Calculated properties

Crystal & Space group & System & Theory & Remark & Result \\
\hline
Ba2NF(10-14) (R-3m) grown on MgAl2O4(100) (Fd-3m) & - & - & r2SCAN+rVV10 & - & shortest distance across the interface 1.79 Å \\
rutile SnO2 & P42/mnm, #136 & Zn–Zn defect pair (ZnSn–ZnSn) & r2SCAN & the host may rearrange around Zn_Sn–Zn_Sn(0); the host may rearrange around Zn_Sn–Zn_Sn(-1) & acceptor ionization energy (0/−) 0.27 eV \\
MoCs3F8 & I-42m, #121 & - & r2SCAN+U & - & electron band mass 3.80 mₑ \\
GaAl4BAs6 & P3m1 & - & PET-OMAD-S (machine-learned potential) & - & shear modulus (VRH average) 39.30 GPa; Hill Young's modulus EH 99.97 GPa; elastic stiffness constant C11 127.4 GPa; elastic stiffness constant C12 46.98 GPa; elastic stiffness constant C13 38.81 GPa; elastic stiffness constant C33 153.9 GPa \\
Ga3Pt4HfCa2 & P-4m2, #115 & - & r2SCAN & - & Ga 4p PDOS per atom integrated over occupied states 2.5; occupied Ga 4p band center relative to the Fermi level -3.40 eV \\
A-site-ordered perovskite Fe4Cu3TbO12 & - & T = 600 K & r2SCAN+U & - & volumetric heat capacity at constant volume 3.85 MJ/(m³ K); third-order force as a percentage of the second-order force for classical thermal displacements 20 \\
C18H20N4 & P-1, #2 & - & HSE06 & - & theoretical minimum direct band gap 4.26 eV; theoretical band-gap energy (incl. SOC) 4.17 eV \\
CsGeBiCl6 & P312, #149 & - & HSE06 & - & lowest optical-branch frequency at the BZ center (negative for an imaginary mode) -83.94 cm-1 \\
Al5CuSc & P4/mmm, #123 & - & r2SCAN & - & imaginary part of the dielectric constant due to interband transitions at 0.5 eV 50; imaginary part of the dielectric constant due to interband transitions at 0.75 eV 39; imaginary part of the dielectric constant due to interband transitions at 1 eV 33; imaginary part of the dielectric constant due to interband transitions at 1.25 eV 22; imaginary part of the dielectric constant due to interband transitions at 1.5 eV 18; imaginary part of the dielectric constant due to interband transitions at 2 eV 29 \\
ZnEu2Ge2OS6 & P-421m, #113 & - & HSE06+D3 & - & formation energy -1.43 eV per atom \\
P21/m TaSe3(001) on P-3m1 HfSe2(0001) & - & - & r2SCAN+rVV10 & - & shortest distance across the interface 3.37 Å; interfacial dipole energy 0.0456 eV \\
TaSrNO2 & Pmc21, #26 & +2% axial strain in the [010] direction & LC-ωPBE & - & threshold energy for strong absorption (10 per micrometer) 7.767 eV; reflectivity R(λ = 589 nm) 10.35 %; RI at 589 nm 1.948; absorption index k at 589 nm 0.000; RI at 193 nm 2.178; absorption index k at 193 nm 0.000 \\
SnSr4N4 & P-1, #2 & - & r2SCAN & - & C45 -9.3 GPa; C46 3.4 GPa; C56 3.4 GPa \\
SnIn2MnCl6 & R-3, #148 & - & r2SCAN+U+rVV10 shifted to the HSE06 gap & - & n(0) 2.11; ion-clamped dielectric constant 4.43; RI at 589 nm 2.20; long-wavelength birefringence 0.047; Δn at 589 nm 0.046; constringence 15 \\
β-V2Mn2O7 & C2/m, #12 & - & PBEsol+U & - & centre of the most intense infrared absorption band 627 cm-1; integrated intensity of the strongest infrared absorption band 3638 km/mol; infrared intensity sum 14863 km/mol; highest polar longitudinal optical phonon frequency 954 cm-1 \\
Ga12PdDy4 & Im-3m, #229 & - & r2SCAN & - & cell volume per atom 18.4 Å³/atom \\
Mg2CaBr6 & C2/m, #12 & - & r2SCAN+rVV10 & - & cell volume per atom 28.5 Å³/atom \\
C6H4N2O7 & P21, #4 & - & r2SCAN+rVV10 & - & E_above_hull 500 meV/atom; cohesive energy per atom 4.90 eV per atom; mass density 2.05 g/cc \\
CO2 & Pnma & started as Pna21 & LDA & - & theoretical minimum direct energy gap 6.428 eV \\
SnZr3O8 & P-43m, #215 & T = 300 K & r2SCAN & - & lattice heat conductivity 4.2 W/mK; lattice thermal conductivity without isotope scattering 4.2 W/mK; lattice thermal conductivity at a grain size of 100 nm 3.7 W/mK; lattice thermal diffusivity (D_lat) 1.5 mm²/s; volumetric heat capacity at constant volume 2.78 MJ/(m³ K); mode-heat-capacity-weighted average anharmonic linewidth as a percentage of frequency 3.5 \\
U2BaO7 & I41/amd, #141 & - & r2SCAN shifted to the HSE06 gap with spin–orbit coupling & - & n(0) 2.03; ion-clamped dielectric constant 4.13; RI at 589 nm 2.08; long-wavelength birefringence 0.251; Δn at 589 nm 0.269; constringence 27 \\
GaInLa2 & P4/mmm, #123 & - & TM & - & electronic DOS in a window of about ±0.2 eV centered on the Fermi energy 0.540 states/eV per atom; mean carrier speed at the Fermi energy 3.359 10⁵ m/s \\
Ni7Cr & P4/mmm, #123 & - & r2SCAN & - & log-log slope of magnetic moment versus volume 1.94 \\
MgCu2GeSe4 & Pc, #7 & light: sun, lifetime: 1, gap: HSE06, bands: semilocal & AMSET (on r2SCAN's bands) & - & electron mobility in the cell 1427.4 cm2/V·s; hole mobility in the cell 51.4 cm2/V·s \\
MoWZrO8 & P3m1, #156 & - & HSE06 & - & theoretical Eg 4.76 eV \\
Zr2HfMg & R-3m, #166 & - & r2SCAN & - & mean Bader atomic volume of magnesium 12.3 Å^3; mean Bader atomic volume of hafnium 21.8 Å^3; mean Bader atomic volume of zirconium 29.0 Å^3 \\
CuIrZr & Cmcm, #63 & - & r2SCAN & - & real part of the relative permittivity at 633 nm 0.13; imaginary part of the dielectric constant at a wavelength of 633 nm 21 \\
BiInSb2Se6 & Cm & sheet, 2 layers & MACE-MPA-0+D3(BJ) (machine-learned potential) & - & cleavage energy 0.34 J m-2 \\
C3H6S4 & P21/c, #14 & - & r2SCAN+rVV10 shifted to the HSE06 gap & - & n(0) 1.97; ion-clamped dielectric constant 3.88; RI at 589 nm 2.02; long-wavelength birefringence 0.112; Δn at 589 nm 0.135; constringence 27 \\
Ti4TaPd3 & Pmmm & - & r2SCAN & - & maximum sphere-projected spin moment 0.69 μ_B \\
TiLaSbO6 & Pna21, #33 & - & r2SCAN & - & magnitude of the Ti quadrupole coupling constant 12.0 MHz; frequency of the uppermost Ti NQR line 2.31 MHz; electric field gradient (EFG) Vzz at antimony nuclei -2.50 ×10²¹ V/m²; quadrupole asymmetry parameter for antimony 0.88; magnitude of the Sb quadrupole coupling constant 32.9 MHz; frequency of the uppermost Sb NQR line 8.87 MHz \\
α-AlF3 & R-3c & interstitial F & HSE06 & - & emission linewidth at 300 K for electron capture by the 0 charge state 0.99 eV \\